Q: What does r²SCAN+rVV10 and r²SCAN give for C12H18BaN8O10 (space group C2, #5)?
A: The electron Frohlich coupling is 12.2 and the mean longitudinal polar phonon is 35 meV.

Task: estimate the HSE06 result for the Ce_Si defect in melt-quenched amorphous Si3N4 (site-averaged) (remark: this method missed its lab check in oxides; a learned potential made the glass).
Answer: vertical level above valence band (charge 0 to -1) 2.97 eV, vertical level below conduction band (charge 0 to -1) 1.24 eV, vertical level above valence band (charge -1 to 0) 1.19 eV and vertical level below conduction band (charge -1 to 0) 3.02 eV

Q: What does r2SCAN give for CmSi2 (space group I41/amd)?
A: The field gradient Vzz (Si) is -2.54 ×10²¹ V/m² and the field gradient's asymmetry (Si) is 0.07.

Task: estimate the DSH result for InPbCsCl6 (space group P312, #149).
Answer: calculated smallest direct gap 6.617 eV